Computed values

Hf4InGaC2 [P-6m2]; DFT-r2SCAN; Drude plasma frequency: 4.11 eV; √⟨v_F²⟩: 6.63 ×10⁵ m/s; electrical resistivity times electron MFP: 20.0 ×10⁻¹⁶ Ω m²; lowest free-carrier plasma energy: 1.63 eV; ħω_p (max): 4.90 eV; ρλ product along the best axis: 14.4 ×10⁻¹⁶ Ω m²
V4Ga2CN [P-3m1]; DFT-r2SCAN; Drude plasma frequency: 3.68 eV; √⟨v_F²⟩: 3.36 ×10⁵ m/s; electrical resistivity times electron MFP: 13.4 ×10⁻¹⁶ Ω m²; lowest free-carrier plasma energy: 1.54 eV; ħω_p (max): 4.37 eV; ρλ product along the best axis: 9.83 ×10⁻¹⁶ Ω m²